## Ag3Cu2F7 (I4/mmm)
r2SCAN+U results
mean atoms-in-molecules (AIM) charge on Ag: 0.81 e
mean atoms-in-molecules (AIM) charge on Cu: 1.45 e
mean atoms-in-molecules (AIM) charge on F: -0.76 e

## GaRa2HP4O14 (No. 2)
r²SCAN results
mean atoms-in-molecules (AIM) charge on Ra: 1.75 e
mean atoms-in-molecules (AIM) charge on Ga: 2.12 e
mean atoms-in-molecules (AIM) charge on H: 0.68 e
mean atoms-in-molecules (AIM) charge on P: 3.87 e
mean atoms-in-molecules (AIM) charge on O: -1.56 e

## Ca2PO3N (No. 62)
r²SCAN results
mean atoms-in-molecules (AIM) charge on Ca: 1.61 e
mean atoms-in-molecules (AIM) charge on P: 3.75 e
mean atoms-in-molecules (AIM) charge on O: -1.60 e
mean atoms-in-molecules (AIM) charge on N: -2.17 e

## NaHI2 (No. 62)
r2SCAN+rVV10 results
mean atoms-in-molecules (AIM) charge on Na: 0.86 e
mean atoms-in-molecules (AIM) charge on H: 0.12 e
mean atoms-in-molecules (AIM) charge on I: -0.49 e

## UGaRbCl6 (No. 163)
r2SCAN+U results
mean atoms-in-molecules (AIM) charge on Rb: 0.90 e
mean atoms-in-molecules (AIM) charge on Ga: 0.78 e
mean atoms-in-molecules (AIM) charge on U: 2.44 e
mean atoms-in-molecules (AIM) charge on Cl: -0.68 e

## Au3Pd2Fe (No. 2)
r²SCAN results
mean atoms-in-molecules (AIM) charge on Fe: 0.85 e
mean atoms-in-molecules (AIM) charge on Pd: -0.09 e
mean atoms-in-molecules (AIM) charge on Au: -0.22 e

## Fr3NaMn2Cl8 (P-3m1)
r2SCAN+U+rVV10 results
mean atoms-in-molecules (AIM) charge on Fr: 0.89 e
mean atoms-in-molecules (AIM) charge on Na: 0.88 e
mean atoms-in-molecules (AIM) charge on Mn: 1.40 e
mean atoms-in-molecules (AIM) charge on Cl: -0.79 e

## Cs3Ce3MnS8 (R-3m)
r2SCAN+rVV10 results
mean atoms-in-molecules (AIM) charge on Cs: 0.81 e
mean atoms-in-molecules (AIM) charge on Ce: 1.96 e
mean atoms-in-molecules (AIM) charge on Mn: 1.30 e
mean atoms-in-molecules (AIM) charge on S: -1.20 e

## PaHg2Br5 (No. 139)
r2SCAN+rVV10 results
mean atoms-in-molecules (AIM) charge on Hg: 0.21 e
mean atoms-in-molecules (AIM) charge on Pa: 2.36 e
mean atoms-in-molecules (AIM) charge on Br: -0.56 e

## Sr5Ge2Si (No. 140)
r²SCAN results
mean atoms-in-molecules (AIM) charge on Sr: 1.27 e
mean atoms-in-molecules (AIM) charge on Ge: -1.88 e
mean atoms-in-molecules (AIM) charge on Si: -2.58 e

## InAg2Sc3 (No. 123)
r²SCAN results
mean atoms-in-molecules (AIM) charge on Sc: 1.49 e
mean atoms-in-molecules (AIM) charge on Ag: -1.56 e
mean atoms-in-molecules (AIM) charge on In: -1.35 e

## AuY2S (No. 63)
r²SCAN results
mean atoms-in-molecules (AIM) charge on Y: 1.76 e
mean atoms-in-molecules (AIM) charge on Au: -1.83 e
mean atoms-in-molecules (AIM) charge on S: -1.69 e

## VTaC2 (No. 166)
r²SCAN results
mean atoms-in-molecules (AIM) charge on Ta: 2.05 e
mean atoms-in-molecules (AIM) charge on V: 1.59 e
mean atoms-in-molecules (AIM) charge on C: -1.82 e

## Sr4SbAsN (No. 63)
r2SCAN+rVV10 results
mean atoms-in-molecules (AIM) charge on Sr: 1.39 e
mean atoms-in-molecules (AIM) charge on Sb: -1.91 e
mean atoms-in-molecules (AIM) charge on As: -1.94 e
mean atoms-in-molecules (AIM) charge on N: -1.72 e

## AlFe8Ti3 (No. 156)
r²SCAN results
mean atoms-in-molecules (AIM) charge on Ti: 1.30 e
mean atoms-in-molecules (AIM) charge on Fe: -0.60 e
mean atoms-in-molecules (AIM) charge on Al: 0.92 e

## Co9Ti2Y (No. 166)
r²SCAN results
mean atoms-in-molecules (AIM) charge on Y: 1.62 e
mean atoms-in-molecules (AIM) charge on Ti: 1.35 e
mean atoms-in-molecules (AIM) charge on Co: -0.48 e

## In3AsSe3 (No. 8)
r2SCAN+rVV10 results
mean atoms-in-molecules (AIM) charge on In: 1.02 e
mean atoms-in-molecules (AIM) charge on As: -0.84 e
mean atoms-in-molecules (AIM) charge on Se: -0.74 e

## InNi2La4B6 (No. 166)
r²SCAN results
mean atoms-in-molecules (AIM) charge on La: 1.16 e
mean atoms-in-molecules (AIM) charge on Ni: -0.24 e
mean atoms-in-molecules (AIM) charge on In: -1.39 e
mean atoms-in-molecules (AIM) charge on B: -0.46 e

## Rh2SrBaN2 (No. 115)
r²SCAN results
mean atoms-in-molecules (AIM) charge on Ba: 1.33 e
mean atoms-in-molecules (AIM) charge on Sr: 1.45 e
mean atoms-in-molecules (AIM) charge on Rh: -0.12 e
mean atoms-in-molecules (AIM) charge on N: -1.27 e

## CaLa3Pt2 (Pmc21)
r²SCAN results
mean atoms-in-molecules (AIM) charge on Ca: 1.27 e
mean atoms-in-molecules (AIM) charge on La: 1.17 e
mean atoms-in-molecules (AIM) charge on Pt: -2.39 e

## Na12Cs2Te7 (No. 174)
r2SCAN+rVV10 results
mean atoms-in-molecules (AIM) charge on Cs: 0.73 e
mean atoms-in-molecules (AIM) charge on Na: 0.82 e
mean atoms-in-molecules (AIM) charge on Te: -1.62 e

## GaCrV2 (No. 40)
r²SCAN results
mean atoms-in-molecules (AIM) charge on V: 0.50 e
mean atoms-in-molecules (AIM) charge on Cr: 0.06 e
mean atoms-in-molecules (AIM) charge on Ga: -1.06 e

## AcCoCsF6 (No. 74)
r2SCAN+U results
mean atoms-in-molecules (AIM) charge on Cs: 0.93 e
mean atoms-in-molecules (AIM) charge on Co: 1.53 e
mean atoms-in-molecules (AIM) charge on Ac: 2.48 e
mean atoms-in-molecules (AIM) charge on F: -0.82 e

## GaRh2Sr2 (No. 15)
r²SCAN results
mean atoms-in-molecules (AIM) charge on Sr: 1.26 e
mean atoms-in-molecules (AIM) charge on Rh: -1.25 e
mean atoms-in-molecules (AIM) charge on Ga: -0.03 e

## SeF4 (P212121)
r2SCAN+rVV10 results
mean atoms-in-molecules (AIM) charge on Se: 2.49 e
mean atoms-in-molecules (AIM) charge on F: -0.62 e

## PaBiLi2O6 (No. 148)
r²SCAN results
mean atoms-in-molecules (AIM) charge on Li: 0.90 e
mean atoms-in-molecules (AIM) charge on Bi: 2.64 e
mean atoms-in-molecules (AIM) charge on Pa: 3.02 e
mean atoms-in-molecules (AIM) charge on O: -1.24 e

## C22H14N2 (P-1)
r2SCAN+rVV10 results
mean atoms-in-molecules (AIM) charge on C: 0.05 e
mean atoms-in-molecules (AIM) charge on N: -1.29 e

## TmNa3Si2O7 (No. 173)
r²SCAN results
mean atoms-in-molecules (AIM) charge on Na: 0.88 e
mean atoms-in-molecules (AIM) charge on Tm: 2.25 e
mean atoms-in-molecules (AIM) charge on Si: 3.31 e
mean atoms-in-molecules (AIM) charge on O: -1.65 e

## Pt3Pd3Rh2 (No. 71)
r²SCAN results
mean atoms-in-molecules (AIM) charge on Rh: 0.18 e
mean atoms-in-molecules (AIM) charge on Pd: 0.08 e
mean atoms-in-molecules (AIM) charge on Pt: -0.21 e

## Sn2PdLa2 (No. 12)
r²SCAN results
mean atoms-in-molecules (AIM) charge on La: 1.48 e
mean atoms-in-molecules (AIM) charge on Pd: -1.03 e
mean atoms-in-molecules (AIM) charge on Sn: -0.97 e

## Ni6Ge5 (C2/m)
r²SCAN results
mean atoms-in-molecules (AIM) charge on Ni: -0.12 e
mean atoms-in-molecules (AIM) charge on Ge: 0.14 e

## Rh2K2GeO6 (No. 12)
r²SCAN results
mean atoms-in-molecules (AIM) charge on K: 0.85 e
mean atoms-in-molecules (AIM) charge on Rh: 1.32 e
mean atoms-in-molecules (AIM) charge on Ge: 2.38 e
mean atoms-in-molecules (AIM) charge on O: -1.12 e